First-principles data

At the r2SCAN+U level, VHfSc2O6 (space group R3, #146) shows a stiffness coefficient c11 of 303 GPa, a stiffness coefficient c12 of 154 GPa, a stiffness coefficient c13 of 121 GPa, a stiffness coefficient c33 of 252 GPa, a stiffness coefficient c44 of 87.0 GPa and a stiffness coefficient c14 of 0.8 GPa.

At the r2SCAN+rVV10 shifted to the HSE06 gap level, C12H8B2Br2O2 (space group P2_1/c, #14) shows a static index of refraction (electronic only) of 1.91, a high-frequency dielectric constant of 3.66, a refractive index at 589 nm of 1.98, a long-wavelength Δn of 0.368, an optical anisotropy Δn (589 nm) of 0.409 and an Abbe number of 17.

At the r2SCAN level, Ga5ZnTi2 (space group Cmmm, #65) shows a lowest zone-center optical phonon frequency (negative if imaginary) of 68.04 1/cm.

At the r2SCAN level, CuGeAsSe (space group R3m) shows an αa (300 K) of 8.7 10⁻⁶/K, a coefficient of linear thermal expansion (CLTE) parallel to b at room temperature of 8.7 10⁻⁶/K and an axial thermal expansivity αc at room temperature of 9.9 10⁻⁶/K.